Q: What does LDA give for WMoCAl (space group P3m1) (on the lattice of WMoCSi)?
A: The density of states within about 0.2 eV of the Fermi level is 0.478 states/eV per atom and the mean Fermi velocity is 3.881 10⁵ m/s.

Task: estimate the LDA result for TiCu₂Al (space group Fm3̄m) (at 16 GPa).
Answer: density of states within about 0.2 eV of the Fermi level 0.389 states/eV per atom and mean Fermi velocity 5.215 10⁵ m/s

Q: What does PBEsol give for ZrHfCN (space group P4/mmm) (on the lattice of TiHfCN)?
A: The density of states within about 0.2 eV of the Fermi level is 0.218 states/eV per atom, the mean Fermi velocity is 8.850 10⁵ m/s, the Drude plasma energy (mean over directions) is 6.636 eV, the Drude plasma energy (in the basal plane) is 6.517 eV, the Drude plasma energy (along c) is 6.867 eV and the resistivity times mean free path, ρλ (mean over directions) is 10.46 10⁻¹⁶ Ω m².

Task: estimate the PBE+D3 result for C₂GeSi (space group C2/m) (at 6 GPa).
Answer: density of states within about 0.2 eV of the Fermi level 0.149 states/eV per atom